Compound	Space group	Functional	Result
Cu<sub>2</sub>MnPd<sub>9</sub>	#123	r²SCAN	average Bader volume per Mn atom 10.6 Å3; average Bader volume per Pd atom 15.5 Å3; average Bader volume per Cu atom 11.2 Å3
NaO<sub>7</sub>Rb<sub>3</sub>V<sub>2</sub>	#12	r²SCAN	electron effective mass m<sub>n</sub>* (density of states) 8.6 m0; effective conduction band density of states (300 K) 6.3e+20 cm^-3; energy separation to the next conduction band 0.00 eV; m<sub>h</sub>* 5.8 m0; density-of-states mass m<sub>d</sub>* for holes 5.7 m0; effective density of states in the valence band at 300 K 3.4e+20 cm^-3